Calculated properties

With SCAN, we obtain for Nb$_{3}$TaB$_{3}$C in Cm (remark: doubtful: it includes the strain energy of another functional's geometry) an alloy formation enthalpy from the Cm parent compounds TaNb$_{3}$B$_{4}$ and TaNb$_{3}$C$_{4}$ of 179.8 meV/atom.